Calculated properties

Calculations on HgZnMg₂S₄ in P4̄2m, No. 111 with PBEsol+U yield a unit cell volume of 176.3 Å³ and a number of formula units Z of 1. With r²SCAN+SOC, we obtain for AuTi₂B₂ in Cmmm, No. 65 a cell volume (10 atoms) of 117.2 Å³ and a volume per atom of 11.72 Å³. Calculations on Co₅Fe in Cmmm, No. 65 with SevenNet-0 (machine-learned potential) yield a unit cell volume of 132.8 Å³, a number of atoms in the cell of 12 and a volume per atom of 11.07 Å³. Calculations on TaNb2Mo in P4/mmm with r²SCAN yield a unit cell volume (Z = 1) of 69.28 Å³. Calculations on SnGeS₃ in P2₁/c, No. 14 with revPBE (remark: it relaxed far from the starting structure) yield a volume of the unit cell of 747.0 Å³ and a number of atoms in the cell of 20. Calculations on TiSn3O8 in Immm with r²SCAN yield a unit-cell volume (24 atoms) of 280.3 Å³. With HSE, we obtain for SnCo₂Fe₃MnSi in P4̄m2, No. 115 (remark: doubtful: the cell isn't fully relaxed) a unit-cell volume of 104.3 Å³ and a number of formula units Z of 1. Calculations on V₆BaO₁₁ in P6₃/mmc, No. 194 with r²SCAN+D3 yield a unit-cell volume of 382.0 Å³ and a number of atoms in the cell of 36. Calculations on ZrReSn2S8 in C2/m with HSEsol+SOC yield a conventional cell volume of 533.1 Å³, a number of formula units Z of 2 and a volume per atom of 22.21 Å³. With r²SCAN+U, we obtain for CoP₃O₉ in Pccn, No. 56 a unit-cell volume of 651.6 Å³ and a number of atoms in the cell of 52. With TM, we obtain for Al₂InLuO₆ in P4/mmm, No. 123 a conventional cell volume of 98.50 Å³, a number of formula units Z of 1 and a volume per atom of 9.850 Å³. Calculations on Co₂CrVTa₂ in C2/m, No. 12 with optPBE-vdW yield a cell volume V of 162.9 Å³, a number of formula units Z of 2 and a volume per atom of 13.57 Å³. Calculations on GaInCr₂O₈ in Imm2, No. 44 with SevenNet-l3i5 (machine-learned potential) yield a unit cell volume of 261.6 Å³ and a number of formula units Z of 2. Calculations on AlYSc₂O₆ in R3, No. 146 with MACE-MPA-0 (machine-learned potential) yield a unit cell volume (hexagonal axes, Z = 3) of 354.4 Å³. Calculations on Cr₂WTa in Fm3̄m, No. 225 with MACE-MPA-0 (machine-learned potential) yield a unit cell volume of 230.3 Å³ and a number of formula units Z of 4. Calculations on scheelite-type VYO₄ in I4₁/a, No. 88 with PET-OMAD-S (machine-learned potential) yield a unit cell volume of 278.4 Å³ and a number of atoms in the cell of 24.